Calculated properties

Crystal  Space group  Theory  Result
Hf4Nb3C6  R-3m  PBEsol  unit cell volume (hexagonal axes, 39 atoms) 523.4 Å³
CuAu-ordered CuAlSe2  -  rVV10  conventional cell volume 87.49 Å³; number of formula units Z 1
NbCoCu4  #216  PET-OMat-S (machine-learned potential)  conventional cell volume 303.2 Å³; number of formula units Z 4; volume per atom 12.63 Å³
ScRe3OsSi2  #10  r2SCAN  unit cell volume 215.2 Å³; number of atoms in the cell 14; volume per atom 15.37 Å³
BaIrO3  #194  r2SCAN+rVV10  volume of the unit cell 144.2 Å³; number of atoms in the cell 10
ZrSn2TiO8  #82  PBE  unit cell volume 274.2 Å³; number of formula units Z 2; volume per atom 11.42 Å³
K2Zr(PO4)2  #164  r2SCAN+rVV10  volume of the unit cell 217.2 Å³; number of atoms in the cell 13; volume per atom 16.71 Å³
L12 VPt3  -  PBEsol  volume of the unit cell (4 atoms) 57.94 Å³